Compound  Space group  Method  E_latt from CCSD(T) [kJ mol⁻¹]
BF₃  P6₃/m, No. 176  CCSD(T) on pairs of molecules (with Hartree-Fock, MP2 and D4 for the rest)  23.0